crystal & space group & method & result \\
\hline
Na$_{2}$Pb$_{2}$O$_{3}$ & R32, No. 155 & DFT-r2SCAN & volume 19 Å³/atom \\
LaMg$_{3}$As$_{3}$ & R$\bar{3}$, No. 148 & DFT-r2SCAN & formation energy -1.1 eV/atom \\
PbBi$_{2}$Si$_{2}$O$_{8}$ & R$\bar{3}$m, No. 166 & r2SCAN, of the electrons alone, at long wavelengths & birefringence 0.036; refractive index 2.350 \\
TiPdSi & Pnma, No. 62 & DFT-r2SCAN & density 6.87 g/cm³; cohesive energy 5.35 eV/atom; states at Fermi level 0.13 per eV per atom \\